Simulation summary

r2SCAN shifted to the HSE06 gap gives NaLiTeS₃ (P2₁/m) a computed optical absorption onset relative to Eg of 0.38 eV, an E_onset (direct absorption, α = 10/μm) of 2.36 eV, an α at 589 nm (direct transitions only) of 2.9 per μm and an ideal solar conversion efficiency of a 0.5 micron thick PV cell without phonon-assisted absorption of 19.2 %.
r2SCAN shifted to the HSE06 gap gives NaLiAs₂S₄ (P1) a computed optical absorption onset relative to Eg of 0.07 eV, an E_onset (direct absorption, α = 10/μm) of 2.67 eV, an α at 589 nm (direct transitions only) of 0.00 per μm and an ideal solar conversion efficiency of a 0.5 micron thick PV cell without phonon-assisted absorption of 17.4 %.
r2SCAN shifted to the HSE06 gap predicts that Na₂PdNpO₆ (R3̄) has a computed optical absorption onset relative to Eg of 0.20 eV, an E_onset (direct absorption, α = 10/μm) of 3.17 eV, an α at 589 nm (direct transitions only) of 0.00 per μm and an ideal solar conversion efficiency of a 0.5 micron thick PV cell without phonon-assisted absorption of 6.5 %.
r2SCAN shifted to the HSE06 gap gives LaSiP3 (P21/c) a computed optical absorption onset relative to Eg of 0.43 eV, an E_onset (direct absorption, α = 10/μm) of 2.32 eV, an α at 589 nm (direct transitions only) of 6.7 per μm and an ideal solar conversion efficiency of a 0.5 micron thick PV cell without phonon-assisted absorption of 20.7 %.
r2SCAN+rVV10 shifted to the HSE06 gap gives SnGe2TeSe2 (Cmc21) a computed optical absorption onset relative to Eg of 0.07 eV, an E_onset (direct absorption, α = 10/μm) of 0.99 eV, an α at 589 nm (direct transitions only) of 98 per μm and an ideal solar conversion efficiency of a 0.5 micron thick PV cell without phonon-assisted absorption of 24.1 %.
r2SCAN shifted to the HSE06 gap predicts that Rb2Cd2O3 (P21/c) has a computed optical absorption onset relative to Eg of 0.05 eV, an E_onset (direct absorption, α = 10/μm) of 2.80 eV, an α at 589 nm (direct transitions only) of 3.0 per μm and an ideal solar conversion efficiency of a 0.5 micron thick PV cell without phonon-assisted absorption of 22.3 %.
r2SCAN+rVV10 shifted to the HSE06 gap gives AgCd₂AlTe₄ (I4̄2m) a computed optical absorption onset relative to Eg of 0.10 eV, an E_onset (direct absorption, α = 10/μm) of 2.91 eV, an α at 589 nm (direct transitions only) of 2.8 per μm and an ideal solar conversion efficiency of a 0.5 micron thick PV cell without phonon-assisted absorption of 23.2 %.
r2SCAN+rVV10 shifted to the HSE06 gap predicts that KInSb (C2/m) has a computed optical absorption onset relative to Eg of 0.29 eV, an E_onset (direct absorption, α = 10/μm) of 1.64 eV, an α at 589 nm (direct transitions only) of 14 per μm and an ideal solar conversion efficiency of a 0.5 micron thick PV cell without phonon-assisted absorption of 14.9 %.
r2SCAN+rVV10 shifted to the HSE06 gap predicts that K₄La₃NpSe₈ (R3̄m) has a computed optical absorption onset relative to Eg of 0.10 eV, an E_onset (direct absorption, α = 10/μm) of 3.87 eV, an α at 589 nm (direct transitions only) of 0.62 per μm and an ideal solar conversion efficiency of a 0.5 micron thick PV cell without phonon-assisted absorption of 18.7 %.
r2SCAN+rVV10 shifted to the HSE06 gap gives CsCrGeTe3 (P21/m) a computed optical absorption onset relative to Eg of 0.13 eV, an E_onset (direct absorption, α = 10/μm) of 1.53 eV, an α at 589 nm (direct transitions only) of 21 per μm and an ideal solar conversion efficiency of a 0.5 micron thick PV cell without phonon-assisted absorption of 26.7 %.
r2SCAN shifted to the HSE06 gap gives Li2BaSbH (Cmcm) a computed optical absorption onset relative to Eg of 0.43 eV, an E_onset (direct absorption, α = 10/μm) of 2.40 eV, an α at 589 nm (direct transitions only) of 4.2 per μm and an ideal solar conversion efficiency of a 0.5 micron thick PV cell without phonon-assisted absorption of 21.0 %.
r2SCAN+rVV10 shifted to the HSE06 gap predicts that BaCaBiH (P4/nmm) has a computed optical absorption onset relative to Eg of 0.11 eV, an E_onset (direct absorption, α = 10/μm) of 2.20 eV, an α at 589 nm (direct transitions only) of 6.9 per μm and an ideal solar conversion efficiency of a 0.5 micron thick PV cell without phonon-assisted absorption of 27.2 %.
r2SCAN+rVV10 shifted to the HSE06 gap predicts that NaCuZrCl₆ (P3̄1c) has a computed optical absorption onset relative to Eg of 0.02 eV, an E_onset (direct absorption, α = 10/μm) of 2.74 eV, an α at 589 nm (direct transitions only) of 0.00 per μm and an ideal solar conversion efficiency of a 0.5 micron thick PV cell without phonon-assisted absorption of 7.1 %.
r2SCAN+rVV10 shifted to the HSE06 gap gives Rb₃As₂Br₉ (P3̄m1) a computed optical absorption onset relative to Eg of 0.05 eV, an E_onset (direct absorption, α = 10/μm) of 2.83 eV, an α at 589 nm (direct transitions only) of 0.00 per μm and an ideal solar conversion efficiency of a 0.5 micron thick PV cell without phonon-assisted absorption of 11.9 %.
r2SCAN+rVV10 shifted to the HSE06 gap predicts that KAcTe₂ (R3̄m) has a computed optical absorption onset relative to Eg of 0.47 eV, an E_onset (direct absorption, α = 10/μm) of 3.07 eV, an α at 589 nm (direct transitions only) of 0.00 per μm and an ideal solar conversion efficiency of a 0.5 micron thick PV cell without phonon-assisted absorption of 4.0 %.
r2SCAN+rVV10 shifted to the HSE06 gap predicts that C28H18N4O4S4 (P-1) has a computed optical absorption onset relative to Eg of 0.18 eV, an E_onset (direct absorption, α = 10/μm) of 3.51 eV, an α at 589 nm (direct transitions only) of 2.2 per μm and an ideal solar conversion efficiency of a 0.5 micron thick PV cell without phonon-assisted absorption of 11.9 %.